Calculated properties

At the r2SCAN+U level, rhodonite (MnO3Si) [P-1] shows a magnetic moment of 1.0 μB per formula unit.